compound & space group & functional & result \\
\hline
monoclinic BeAs$_{2}$ & C2/c & HSE06 & volume of the conventional unit cell (48 atoms) 899.0 Å³; volume per atom 18.73 Å³ \\
monoclinic Cs$_{7}$V$_{2}$I$_{5}$Br$_{6}$ & C2/m & r2SCAN+U & volume of the conventional unit cell (40 atoms) 1851 Å³ \\